Calculated properties

HSE12+SOC predicts that Ni2Ge (P63/mmc) (remark: without LO-TO splitting) has a highest phonon wavenumber at q = 0 (without LO–TO splitting) of 303 cm^-1.
DFT-r2SCAN gives HfNi$_2$Ir (P4/mmm, no. 123) a logarithmic derivative of the magnetic moment with respect to volume of 5.79 and a bulk modulus B of 220 GPa.